First-principles data

Formula & Space group & Functional & Ratio of the lowest phonon gap's upper edge to its lower (1 if there is no gap) by a learned potential & Zero-point energy by a learned potential [meV per atom] & Vibrational entropy at 298 K by a learned potential [J/(mol K)] \\
\hline
trigonal GaSi5 & P-3m1 & PET-MAD, harmonic, on a structure that the potential relaxed and DFT didn't & 1 & 55.1 & 138.0 \\